GFN1-xTB (tight binding) run on AlB3N4 [P-43m] finished: unit cell volume = 57.88 Å³, number of formula units Z = 1, volume per atom = 7.235 Å³
SOGGA run on SnZnNa2Se4 [Fmm2] finished: unit cell volume (Z = 12) = 2180 Å³
r2SCAN0 run on Ba2ZnO3 [C2/c] finished: unit cell volume (Z = 8) = 826.1 Å³
DFT (PBEsol) run on Ga5In2Sb7 [R3m] finished: unit cell volume (hexagonal axes) = 1271 Å³, number of atoms in the cell = 42
SevenNet-0 (machine-learned potential) run on RhRu5MoW [Amm2] finished: unit cell volume (Z = 2) = 230.6 Å³
rev-vdW-DF2 run on HgAg2GeTe4 [I-42m] finished: unit cell volume = 538.9 Å³, number of formula units Z = 2, volume per atom = 33.68 Å³
r2SCAN+rVV10 run on WHfSe2Te2 [P3m1] finished: unit cell volume = 151.8 Å³, number of formula units Z = 1
PET-MAD-S 1.6 (machine-learned potential) run on SnAg3 [Fm-3m] finished: unit cell volume (16 atoms) = 303.8 Å³, volume per atom = 18.99 Å³
MACE-MPA-0 (machine-learned potential) run on NaLaSn2O6 [C2/m] finished: unit cell volume (Z = 2) = 358.1 Å³
DFT (PBEsol) run on Ga4PAsSb2 [Amm2] finished: unit cell volume (16 atoms) = 397.0 Å³, volume per atom = 24.81 Å³
HSE06+D3 run on carbon bisulfide [P4_2/mnm] finished: unit cell volume (Z = 2) = 186.0 Å³
SevenNet-l3i5+D3(BJ) (machine-learned potential) run on Zn5MgO6 [P31m] finished: unit cell volume (Z = 1) = 145.3 Å³
HSE06 hybrid DFT run on WZr6Sb2 [P-62m] finished: unit cell volume = 197.4 Å³, number of formula units Z = 1
r2SCAN+rVV10 run on Ti3K4S14 [C2/c] finished: unit cell volume = 2086 Å³, number of atoms in the cell = 84, volume per atom = 24.83 Å³
r2SCAN meta-GGA run on 2H delafossite copper(I) gallium oxide finished: unit cell volume (8 atoms) = 87.12 Å³
r2SCAN meta-GGA run on Gd2Co7 [P63/mmc] finished: unit cell volume = 522.4 Å³, number of formula units Z = 4, volume per atom = 14.51 Å³